Calculations on a missing F atom (v(F)) in RhF3 (R-3c, #167) (under the most favorable growth conditions for the defect) with r²SCAN with HSE06 band edges yield an energy of defect formation with the Fermi level at the gap centre of 1.92 eV. With r²SCAN with HSE06 band edges, we obtain for an O interstitial (O(i)) in Cd3SiO5 (P4/nmm, #129) (under the most favorable growth conditions for the defect) an energy of defect formation with the Fermi level at the gap centre of 1.67 eV. Calculations on Sb at the S position (Sb(S)) in 2H-MoS2 (under the most favorable growth conditions for the defect) with r²SCAN+rVV10 with HSE06 band edges yield an energy of defect formation with the Fermi level at the gap centre of 0.66 eV. Calculations on O vacancy in smithsonite (ZnCO3) (R-3c) (in the growth that favours it most) with r²SCAN with HSE06 band edges yield an energy of defect formation with the Fermi level at the gap centre of 2.60 eV. With r²SCAN+rVV10 with HSE06 band edges, we obtain for La at the Hg position (La(Hg)) in Na4HgP2 (R-3m, #166) (under the most favorable growth conditions for the defect) (remark: further charges may be stable) an energy of defect formation with the Fermi level at the gap centre of 1.76 eV. With r²SCAN with HSE06 band edges, we obtain for Fe at the Mg position (Fe(Mg)) in MgZn2Se3 (Cc, #9) (under the most favorable growth conditions for the defect) an energy of defect formation with the Fermi level at the gap centre of 0.33 eV. With r²SCAN with HSE06 band edges, we obtain for a missing Y atom (v(Y)) in CaFe2O4-type SrY2O4 (4c site (0.08, 0.25, 0.39), most favorable growth conditions for this defect) (remark: further charges may be stable) an energy of defect formation with the Fermi level at the gap centre of 0.74 eV. Calculations on a Te interstitial (Te(i)) in wurtzite MgTe (P6_3mc, #186) (under the most favorable growth conditions for the defect) with r²SCAN+rVV10 with HSE06 band edges yield an energy of defect formation with the Fermi level at the gap centre of 1.58 eV. Calculations on F at the O position (F(O)) in NaNO (P2_1/c, #14) (4e site (0.03, 0.15, 0.86), in equilibrium with the decomposition products of the host) with r²SCAN with HSE06 band edges yield an energy of defect formation with the Fermi level at the gap centre of 1.78 eV. With r²SCAN+rVV10 with HSE06 band edges, we obtain for S at the Se position (S(Se)) in Si2Se (Cmcm, #63) (under the most favorable growth conditions for the defect) an energy of defect formation with the Fermi level at the gap centre of 0.17 eV. Calculations on Al on Ge's site in Cu2HgGeSe2S2 (C2) (in the growth that favours it most) with r²SCAN with HSE06 band edges yield an energy of defect formation with the Fermi level at the gap centre of 0.67 eV. Calculations on F at the Te position (F(Te)) in ordered Hg0.125Cd0.875Te (F-43m, #216) (Wyckoff site 16e at 0.87, 0.87, 0.87, growth conditions giving the lowest defect formation energy) with r²SCAN+rVV10 with HSE06 band edges yield an energy of defect formation with the Fermi level at the gap centre of 1.43 eV. With r²SCAN with HSE06 band edges, we obtain for Al on Si's site in FeSi-type RuSi (P213) (in the growth that favours it most) an energy of defect formation with the Fermi level at the gap centre of 0.54 eV. With r²SCAN+rVV10 with HSE06 band edges, we obtain for a missing Se atom (v(Se)) in La10Se19 (P4_2/n, #86) (at (0.07, 0.61, 0.75), Wyckoff 8g, synthesis conditions most conducive to this defect) (remark: further charges may be stable) an energy of defect formation with the Fermi level at the gap centre of 0.68 eV. With r²SCAN with HSE06 band edges, we obtain for Sn at the In position (Sn(In)) in ordered In0.25Ga1.75O3 (P-1, #2) (under the most favorable growth conditions for the defect) an energy of defect formation with the Fermi level at the gap centre of -1.15 eV. Calculations on Pd vacancy in Na2PdO2 (Immm) (in the growth that favours it most) with r²SCAN with HSE06 band edges (remark: further charges may be stable) yield an energy of defect formation with the Fermi level at the gap centre of 1.59 eV. With r²SCAN+rVV10 with HSE06 band edges, we obtain for Zn at the W position (Zn(W)) in 2H-WSe2 (P6_3/mmc, #194) (under the most favorable growth conditions for the defect) (remark: further charges may be stable) an energy of defect formation with the Fermi level at the gap centre of 3.54 eV. Calculations on Mg at the Y position (Mg(Y)) in cubic Ba2YTaO6 (under the most favorable growth conditions for the defect) with r²SCAN with HSE06 band edges (remark: The perfect crystal gains by a distortion that a defect or a carrier set off in another calculation, so it is probably unstable at 0 K, and these numbers are for the undistorted form) yield an energy of defect formation with the Fermi level at the gap centre of -0.48 eV. With r²SCAN with HSE06 band edges, we obtain for a Sn-on-Bi antisite defect (Sn(Bi)) in Bi12SnO20 (I23, #197) (under the most favorable growth conditions for the defect) an energy of defect formation with the Fermi level at the gap centre of 1.24 eV. With r²SCAN with HSE06 band edges, we obtain for a Li-on-Si antisite defect (Li(Si)) in Rb2Li2SiO4 (P-1, #2) (under the most favorable growth conditions for the defect) (remark: further charges may be stable) an energy of defect formation with the Fermi level at the gap centre of 1.54 eV. With r²SCAN with HSE06 band edges, we obtain for Li at the Zn position (Li(Zn)) in ZnSnAsP (I2_12_12_1, #24) (under the most favorable growth conditions for the defect) an energy of defect formation with the Fermi level at the gap centre of 0.41 eV. With r²SCAN with HSE06 band edges, we obtain for C at the O position (C(O)) in Ag2PO3F (C2/c, #15) (Wyckoff position 8f (0.18, 0.34, 0.32), at the chemical potential limit most favorable to the defect) an energy of defect formation with the Fermi level at the gap centre of 6.16 eV. With r²SCAN with HSE06 band edges, we obtain for Ta at the Ti position (Ta(Ti)) in bronze-phase TiO2 (Wyckoff position 4i (0.1, 0, 0.21), at the chemical potential limit that most favours the defect) (remark: further charges may be stable) an energy of defect formation with the Fermi level at the gap centre of -1.33 eV. Calculations on O at the Se position (O(Se)) in beta-GaSe (P6_3/mmc, #194) (under the most favorable growth conditions for the defect) with r²SCAN+rVV10 with HSE06 band edges yield an energy of defect formation with the Fermi level at the gap centre of 0.93 eV. With r²SCAN with HSE06 band edges, we obtain for Mg on Li's site in LiCuCO3 (P21/c) (in the growth that favours it most) an energy of defect formation with the Fermi level at the gap centre of 2.21 eV. With r²SCAN with HSE06 band edges, we obtain for Al on Si's site in coesite (SiO2) (C2/c) (site 8f at 0.22 0.41 0.46, in the growth that favours it most) (remark: further charges may be stable) an energy of defect formation with the Fermi level at the gap centre of 0.27 eV. Calculations on Gd at the Ag position (Gd(Ag)) in AgGeSiP3 (Cm, #8) (under the most favorable growth conditions for the defect) with r²SCAN with HSE06 band edges (remark: further charges may be stable) yield an energy of defect formation with the Fermi level at the gap centre of 2.55 eV. With r²SCAN with HSE06 band edges, we obtain for a Cu interstitial (Cu(i)) in CuSi2P3 (Cc, #9) (under the most favorable growth conditions for the defect) an energy of defect formation with the Fermi level at the gap centre of 1.46 eV. With r²SCAN with HSE06 band edges, we obtain for H at an interstitial site (H(i)) in Bi6Ti3TeO18 (P1, #1) (under the most favorable growth conditions for the defect) (remark: further charges may be stable) an energy of defect formation with the Fermi level at the gap centre of 0.33 eV. With r²SCAN with HSE06 band edges, we obtain for Co at the Ge position (Co(Ge)) in CdGeAsP (I2_12_12_1, #24) (under the most favorable growth conditions for the defect) an energy of defect formation with the Fermi level at the gap centre of 2.20 eV. Calculations on Re on W's site in WMoS4 (Amm2) (in the growth that favours it most) with r²SCAN+rVV10 with HSE06 band edges yield an energy of defect formation with the Fermi level at the gap centre of 0.68 eV. With r²SCAN with HSE06 band edges, we obtain for a missing Zn atom (v(Zn)) in ordered Cd0.2Zn0.8Se (R3m, #160) (3a site, fractional coordinates 0, 0, 0.4, growth limit where the defect forms most readily) (remark: further charges may be stable) an energy of defect formation with the Fermi level at the gap centre of 0.92 eV.